Computed values

Crystal, Space group, Case, Theory, Result
B2 YZn, -, +3% uniaxial strain along [001], MACE-MPA-0 (machine-learned potential), "energy relative to the unstrained cell 3.408 meV/atom; uniaxial stress, positive in tension 1.523 GPa"
hexagonal potassium osmate, P-62m, -, r2SCAN, density 4.94 g/cm³; cohesive energy 4.56 eV/atom
triclinic AgCu2NiF7, P-1, -, PBE+U, largest spin moment on one atom 1.830 μB
LaLuO3, C2/m, -, PBE, shortest distance from Lu to its first shell of neighbours 2.104 Å; longest distance from Lu to its first shell of neighbours 2.246 Å
monoclinic Pb3Pt2S4Se, Cm, -, PBE, density of states within about 0.2 eV of the Fermi level 0.402 states/eV per atom
tetragonal CsTl4Cl5, I4/m, -, PBE, net magnetic moment 0.00 μB per atom
trigonal Au2AgIn, P3m1, -, PBEsol, volume 18.2 Å³ per atom
orthorhombic RbSrBr3, Pnma, -, r2SCAN, formation energy -2.26 eV per atom
hexagonal Tl2Sb, P-62m, -, linear response in r2SCAN, electron-phonon coupling λ 1.01
orthorhombic Ba2O, Ibam, -, PBE, volume 49.4 Å³ per atom
Ba2PI, R-3m, -, PET-OMAD-S (machine-learned potential), shear modulus (Hill average) 13.65 GPa; Young's modulus (Hill average) 34.60 GPa; elastic constant C11 45.79 GPa; elastic constant C12 13.32 GPa; elastic constant C13 17.85 GPa; elastic constant C33 34.33 GPa
orthorhombic YIrC2, Amm2, -, PBEsol, density 9.60 g/cm³; states at Fermi level 0.25 per eV per atom
hexagonal CsNaH2, P6_3/mmc, -, r2SCAN+rVV10, density 3.08 g/cm³; energy above competing phases 88 meV/atom; cohesive energy 1.86 eV/atom
rhombohedral Zr3B4N, R-3m, -, PBEsol, "mean linear thermal expansion at 300 K in the full quasi-harmonic approximation by PBEsol 5.5 10⁻⁶/K; share of the other modes' expansion at 300 K that stiffening modes cancel, by PBEsol 0.0 %"
ZrVS4, -, 2D sheet, r2SCAN+rVV10, net magnetic moment 0.17 μB per atom
CsFeO2, I-42d, -, HSE06, theoretical band gap 4.84 eV